Task: estimate the PBEsol result for CuIn6Bi [P4/mmm].
Answer: conventional cell volume 193.7 Å³, number of formula units Z 1 and volume per atom 24.21 Å³

Q: What does r2SCAN give for La2YNi2 [Cmmm]?
A: The conventional cell volume (Z = 2) is 249.9 Å³.

Task: estimate the r2SCAN result for Rh2PtTi4 [R-3m].
Answer: conventional cell volume (hexagonal axes, 21 atoms) 338.9 Å³

Q: What does PET-OMAD-S+D3(BJ) (machine-learned potential) give for Ga2AlNP2 [I-4m2]?
A: The conventional cell volume is 198.4 Å³, the number of atoms in the cell is 12 and the volume per atom is 16.53 Å³.